Ni₃Cu [Pnma, no. 62]; r2SCAN + SOC; spin magnetization 0.54 T